Y₅Ge₆ (space group Cmmm); r²SCAN; cell volume 491.0 Å³; number of formula units Z 2; volume per atom 22.32 Å³
Ca(OTf)2 (space group R3̄); r2SCAN+rVV10; cell volume (hexagonal axes) 740.5 Å³; number of formula units Z 3
CeAgOTe (space group P4/nmm); r²SCAN; cell volume 175.4 Å³; number of formula units Z 2; volume per atom 21.93 Å³
Ir₃Sn₄ (space group Pnma); GGA-PBEsol; cell volume (Z = 4) 541.2 Å³; volume per atom 19.33 Å³